With r2SCAN+rVV10, we obtain for a (001)-oriented Ba5SiO4Br6 surface in C2/c (outermost layer a half-occupied layer of Br, subsurface Ba) an outer atoms move out from slab middle (Br) of 0.04 Å.
With DFT-r2SCAN, we obtain for a (001)-oriented Ca2MgPt2 surface in Immm (outermost layer Ca, subsurface MgPt2) an outer atoms move out from slab middle (Ca) of -0.16 Å.
With DFT-r2SCAN, we obtain for a (100)-oriented rock-salt NaCl surface in Fm-3m (outermost layer NaCl, subsurface NaCl) an outer atoms move out from slab middle (Na) of -0.06 Å and an outer atoms move out from slab middle (Cl) of 0.04 Å.
Calculations on a (010)-oriented ScTi2N surface in Cmmm (outermost layer Ti, subsurface ScN) with DFT-r2SCAN yield an outer atoms move out from slab middle (Ti) of -0.09 Å.
Calculations on a (100)-oriented Cr3C2 surface in Pnma (outermost layer Cr, subsurface C) with DFT-r2SCAN yield an outer atoms move out from slab middle (Cr) of -0.14 Å.
Calculations on a (10-11)-oriented MgIr3Si7 surface in R-3c (outermost layer a half-occupied layer of IrSi, subsurface Si, Si, IrSi and Mg) with DFT-r2SCAN yield an outer atoms move out from slab middle (Ir) of -0.45 Å and an outer atoms move out from slab middle (Si) of -0.03 Å.
Calculations on the (111) surface of Ba2SnS3F2 in Pnma (ending in half a plane of S over half a plane of S, half a plane of Sn, half a plane of S and Sn) with DFT-r2SCAN yield an outer atoms move out from slab middle (S) of -0.15 Å.
With r2SCAN+rVV10, we obtain for the (40-1) surface of Li2Nb4O11 in C2/m (ending in O over Li (out of LiO), half a plane of Nb, 2 O, O (out of LiO) and Nb) an outer atoms move out from slab middle (O) of -0.01 Å.
With r2SCAN+rVV10, we obtain for a (100)-oriented ordered In0.875Ga0.125P surface in F-43m (outermost layer a half-occupied layer of In, subsurface 4 P) an outer atoms move out from slab middle (In) of -1.11 Å.
Calculations on a (11-20)-oriented La3Mn2Sb3O14 surface in R-3m (outermost layer a half-occupied layer of La2Sb2, subsurface 2 O) with r2SCAN+U yield an outer atoms move out from slab middle (La) of -0.19 Å and an outer atoms move out from slab middle (Sb) of -0.20 Å.
With r2SCAN+rVV10, we obtain for a (0001)-oriented Ca9Bi3N2 surface in P-3m1 (outermost layer Bi, subsurface 3 Ca) an outer atoms move out from slab middle (Bi) of -0.11 Å.
With DFT-r2SCAN, we obtain for a (001)-oriented SrMgIn3 surface in I-4m2 (outermost layer a half-occupied layer of Sr, subsurface In) an outer atoms move out from slab middle (Sr) of -0.41 Å.
Calculations on a (01-1)-oriented MgS2O7 surface in P-1 (outermost layer O, subsurface S and O) with DFT-r2SCAN yield an outer atoms move out from slab middle (O) of 0.03 Å.
With DFT-r2SCAN, we obtain for a (021)-oriented BaRh2Si9 surface in C2/c (outermost layer Ba (out of BaRh), subsurface Si, Rh (out of BaRh) and Si) an outer atoms move out from slab middle (Ba) of -0.17 Å.
With DFT-r2SCAN, we obtain for the (20-1) surface of V10Mn in C2/m (ending in V over V, V, V, V and Mn) an outer atoms move out from slab middle (V) of -0.06 Å.
Calculations on a (010)-oriented Ba3Nb16O23 surface in Cmmm (outermost layer BaO5, subsurface 2 Nb) with DFT-r2SCAN yield an outer atoms move out from slab middle (O) of -0.01 Å and an outer atoms move out from slab middle (Ba) of -0.19 Å.